Calculated properties

tetragonal YBi2O4Br in P4/mmm, tetragonal by r2SCAN -> mass per unit volume 7.74 g/cm³, energy above the convex hull of competing phases -72 meV per atom, atomization energy per atom 4.83 eV/atom
KAlPo2 in I4/mcm by r2SCAN+rVV10 -> mass per unit volume 5.90 g/cm³, energy above the convex hull of competing phases -74 meV per atom, atomization energy per atom 3.11 eV/atom
hexagonal SrInGa in P-6m2, hexagonal by r2SCAN -> mass per unit volume 5.16 g/cm³, energy above the convex hull of competing phases 70 meV per atom, atomization energy per atom 2.89 eV/atom, Fermi-level density of states 0.47 per eV per atom
YPt2In in Fm-3m by r2SCAN -> mass per unit volume 12.76 g/cm³, energy above the convex hull of competing phases 85 meV per atom, atomization energy per atom 5.46 eV/atom, Fermi-level density of states 0.42 per eV per atom
rhombohedral CuScS2 in R3m, rhombohedral by r2SCAN -> mass per unit volume 3.62 g/cm³, energy above the convex hull of competing phases 56 meV per atom, atomization energy per atom 4.89 eV/atom
orthorhombic Pt2ZnP in Pmn21, orthorhombic by r2SCAN -> mass per unit volume 13.28 g/cm³, energy above the convex hull of competing phases 183 meV per atom, atomization energy per atom 4.51 eV/atom, Fermi-level density of states 0.24 per eV per atom
trigonal In2GeF6 in P-3m1, trigonal by r2SCAN -> mass per unit volume 4.84 g/cm³, energy above the convex hull of competing phases 163 meV per atom, atomization energy per atom 3.88 eV/atom
trigonal ordered Mg0.5Zn0.5Te in P3m1, trigonal by PBEsol -> mass per unit volume 4.673 g/cm³, mean nearest-neighbor separation 2.672 Å, unit-cell parameter a 4.402 Å, c-axis length 7.304 Å, mean bond length between the Te site and its 4 nearest neighbours 2.711 Å
orthorhombic Hg3IBr5 in Cmc21, orthorhombic by r2SCAN+rVV10 -> mass per unit volume 6.33 g/cm³, energy above the convex hull of competing phases 2 meV per atom, atomization energy per atom 1.74 eV/atom
LiEuCl3 in Pnma by r2SCAN -> mass per unit volume 4.06 g/cm³, energy above the convex hull of competing phases 34 meV per atom, atomization energy per atom 3.98 eV/atom
rhombohedral MnHfO3 in R32, rhombohedral by r2SCAN -> mass per unit volume 7.72 g/cm³, energy above the convex hull of competing phases 61 meV per atom, atomization energy per atom 6.60 eV/atom
tetragonal Cs4TaSbCl12 in P4/mmm, tetragonal by r2SCAN+rVV10 -> mass per unit volume 3.79 g/cm³, energy above the convex hull of competing phases -10 meV per atom, atomization energy per atom 3.59 eV/atom